Simulation summary

G0W0+BSE predicts that Ca1 O3 Sr2 [P-3m1] (+1% isotropic strain within the (0001) plane) has a RI at 589 nm (incl. excitons) of 1.957.

r²SCAN gives Mg3 Rh1 Y1 [P2<sub>1</sub>/m] an EFG tensor eigenvalue V<sub>zz</sub> for Y of 8.15 ×10²¹ V/m², an Y-site field-gradient asymmetry parameter of 0.11, an EFG tensor eigenvalue V<sub>zz</sub> for Rh of 11.1 ×10²¹ V/m² and a Rh-site field-gradient asymmetry parameter of 0.02.

r²SCAN+U+rVV10 predicts that Cl7 K3 Mn1 [P4/mbm] has an E above hull of 57 meV/atom and a density of 2.39 g cm⁻³.

r²SCAN predicts that Y2Pt2Ge [C2/c] has a ħω_p of 2.71 eV, a Fermi-surface rms average of v<sub>F</sub> of 3.20 ×10⁵ m/s, an electrical resistivity times electron MFP of 24.2 ×10⁻¹⁶ Ω m², a lowest plasma frequency ω<sub>p</sub> of 2.12 eV, a largest intraband plasma frequency of 3.37 eV and a ρ × λ (best axis) of 16.3 ×10⁻¹⁶ Ω m².

r²SCAN predicts that Al4 Co1 Ni3 [Pmmm] (-1% isotropic strain within the (100) plane) has a cell parameter a of 2.859 Å, a cell length b of 4.015 Å, a cell parameter along the c axis of 8.039 Å, a density of 6.172 g cm⁻³, a nearest-neighbor distance averaged over all atoms of 2.456 Å and a shortest Al–X distance (X in the first shell) of 2.449 Å.

r²SCAN+U gives Al1 Mg30 O32 V1 [P4/mmm] a C11 of 311 GPa, a C12 of 90.6 GPa, a C13 of 98.9 GPa, a C33 of 285 GPa, a C44 of 144 GPa and a C66 of 153 GPa.

r²SCAN+rVV10 with HSE06 band edges predicts that MgTi<sub>2</sub>O<sub>5</sub> (001) grown on CdZnTe<sub>2</sub> (100) [zincblende (110)] has a valence band offset (MgTi<sub>2</sub>O<sub>5</sub> relative to CdZnTe<sub>2</sub>) of -2.23 eV and a conduction band offset (MgTi<sub>2</sub>O<sub>5</sub> relative to CdZnTe<sub>2</sub>) of 0.69 eV.

HSE06 gives AgAlSiO4 [P63] a computed lowest direct bandgap of 3.98 eV, a computed fundamental gap including spin–orbit effects of 3.93 eV, a density of 2.93 g cm⁻³ and an E<sub>compound</sub> − E<sub>competing</sub> phases of 24 meV/atom.

r²SCAN+rVV10 shifted to the HSE06 gap predicts that Ba2 Br2 Mg1 S2 [I4/mmm] has a static refractive index n(0) of 2.03, a high-frequency dielectric constant of 4.11, an index of refraction n for 589 nm light of 2.09, an optical birefringence (λ → ∞) of 0.022, an optical anisotropy Δn (589 nm) of 0.024 and an Abbe number of 24.

r²SCAN+U+rVV10 predicts that SrIn2CrBr6 [P-1] has a m<sub>e</sub>* of 3.70 m_e.

r²SCAN gives P10 Si7 Sr1 [P1] (T/K = 300) a phonon frequency at 50% of cumulative κ<sub>lat</sub> (grain size 100 nm) of 123 cm-1 and a phonon frequency at 90% of cumulative κ<sub>lat</sub> (grain size 100 nm) of 307 cm-1.

PBEsol gives PbSiP2 [I-42d] (on the lattice of CdSiP2) a lowest zone-center optical phonon frequency (negative if imaginary) of -90.15 cm-1.

r²SCAN gives CaPt5As2 [Immm] an unscreened Drude plasma energy of 2.78 eV, a lowest unscreened intraband plasma energy over electric-field directions of 2.52 eV, an energy of the lowest-lying plasmon of 14.77 eV, a solar absorptivity of the opaque material of 46 %, a visible light transmission (VLT) through a 10 nm film of 26 % and an energy width ΔE of the hyperbolic window of 0.00 eV.

EV93 gives calcium cyanamide [P6<sub>3</sub>/mmc] a m<sub>e</sub>* of 0.77 m_e.

r²SCAN + SOC gives B7 Cs1 H2 O12 [C2/c] a VB spin splitting of 0.00 meV, a valence-band spin-splitting strength α<sub>v</sub> of 0.00 eV Å, a conduction-electron spin splitting of 0.00 meV and a linear spin-splitting coefficient of the conduction band of 0.00 eV Å.

LDA predicts that digallium pentatelluride [C2/m] (remark: doubtful: the gap is so narrow that the bands may be inverted) has a m<sub>e</sub>* of 0.35 m_e.